First-principles data

- yttrium iridium germanide (Y$_{3}$Ir$_{2}$Ge$_{4}$) (C2/m), Mössbauer signal from 193Ir nuclei: r²SCAN isomer shift against Ir metal (Ir) -0.30 mm/s
- ZrIr2Zn (Fm-3m), 193Ir Mössbauer spectrum: r²SCAN isomer shift against Ir metal (Ir) -0.11 mm/s, quadrupole splitting (Ir) 0.00 mm/s
- Hf$_{5}$Ru$_{4}$Ir intermetallic (P4/mmm), Mössbauer signal from 193Ir nuclei: r²SCAN isomer shift against Ir metal (Ir) 1.39 mm/s
- strontium iridium carbide (Sr$_{2}$IrC) (I$\bar{4}$2d), Mössbauer signal from 193Ir nuclei: r²SCAN isomer shift against Ir metal (Ir) 2.02 mm/s
- Ti2Fe2RhIrAl2 (P-4m2), 193Ir Mössbauer spectrum: r²SCAN isomer shift against Ir metal (Ir) 1.02 mm/s
- Sc$_{2}$IrGa$_{3}$ intermetallic (P6$_{3}$/mmc), Mössbauer signal from 193Ir nuclei: r²SCAN isomer shift against Ir metal (Ir) 0.05 mm/s
- Ti$_{2}$Ni$_{2}$RhIrAl$_{2}$ (P$\bar{4}$m2), Mössbauer signal from 193Ir nuclei: r²SCAN isomer shift against Ir metal (Ir) 1.41 mm/s
- irarsite (IrAsS) (P213), 193Ir Mössbauer spectrum: r²SCAN isomer shift against Ir metal (Ir) -0.41 mm/s
- Y3Ir2PtSn3 (P-62m), 193Ir Mössbauer spectrum: r²SCAN isomer shift against Ir metal (Ir) 0.69 mm/s
- strontium iridium palladium germanide (Sr$_{2}$IrPd$_{3}$Ge$_{4}$) (P$\bar{4}$m2), Mössbauer signal from 193Ir nuclei: r²SCAN isomer shift against Ir metal (Ir) -0.11 mm/s
- IrPdSb4 (P21/c), 193Ir Mössbauer spectrum: r²SCAN isomer shift against Ir metal (Ir) -0.28 mm/s
- ScRhIrSn intermetallic (I$\bar{4}$m2), Mössbauer signal from 193Ir nuclei: r²SCAN isomer shift against Ir metal (Ir) -0.30 mm/s
- tantalum iridium sulfide (Ta$_{2}$IrS$_{6}$) (C2/m), Mössbauer signal from 193Ir nuclei: r2SCAN+rVV10 isomer shift against Ir metal (Ir) -0.91 mm/s
- sodium iridium arsenide (NaIrAs) (P4/nmm), Mössbauer signal from 193Ir nuclei: r²SCAN isomer shift against Ir metal (Ir) -0.92 mm/s
- K2LuIrO6 (Fm-3m), 193Ir Mössbauer spectrum: r²SCAN isomer shift against Ir metal (Ir) 1.54 mm/s
- zirconium iridium silicide (Zr$_{4}$IrSi) (P4/mcc), Mössbauer signal from 193Ir nuclei: r²SCAN isomer shift against Ir metal (Ir) 2.32 mm/s
- Y9Mg4Ir (P63/mmc), 193Ir Mössbauer spectrum: r²SCAN isomer shift against Ir metal (Ir) 2.78 mm/s
- copper iridium telluride (CuIr$_{2}$Te$_{4}$) (Fd$\bar{3}$m), Mössbauer signal from 193Ir nuclei: r²SCAN isomer shift against Ir metal (Ir) -0.40 mm/s
- Ti$_{3}$NiIr$_{2}$GaAl$_{2}$ (Amm2), Mössbauer signal from 193Ir nuclei: r²SCAN isomer shift against Ir metal (Ir) 1.42 mm/s
- barium iridium silicide (BaIr$_{4}$Si$_{4}$) (I4/m), Mössbauer signal from 193Ir nuclei: r²SCAN isomer shift against Ir metal (Ir) 0.20 mm/s
- Ti$_{2}$IrAu intermetallic (P4/mmm), Mössbauer signal from 193Ir nuclei: r²SCAN isomer shift against Ir metal (Ir) 1.41 mm/s
- Mg$_{2}$TiIr$_{2}$ intermetallic (Cmmm), Mössbauer signal from 193Ir nuclei: r²SCAN isomer shift against Ir metal (Ir) 0.75 mm/s
- bismuth cadmium iridium oxide (BiCdIrO$_{6}$) (P$\bar{3}$1c), Mössbauer signal from 193Ir nuclei: r²SCAN isomer shift against Ir metal (Ir) 0.64 mm/s
- strontium iridium germanide (Sr$_{2}$IrGe$_{2}$) (C2/m), Mössbauer signal from 193Ir nuclei: r²SCAN isomer shift against Ir metal (Ir) 0.49 mm/s